Calculated properties

Ba₂RuIrSi₂ (P4̄m2) by r2SCAN+rVV10 → spectral reflectance R(λ) at 450 nm 38 %, spectral reflectance R(λ) at 550 nm 29 %, spectral reflectance R(λ) at 633 nm 35 %, spectral reflectance R(λ) at 650 nm 38 %
In₆N₅As (P31m) by PET-OMat-S (machine-learned potential) → ΔE_f 0.06 eV/atom